Task: estimate the DFT (r2SCAN) result for K₇CsSi₈ (space group Pa3̄).
Answer: volume of the unit cell 2198 Å³, number of atoms in the cell 64 and volume per atom 34.35 Å³

Task: estimate the DFT-PBEsol result for AgK₅O₂Po (space group P4/mmm).
Answer: conventional cell volume 268.8 Å³ and number of atoms in the cell 9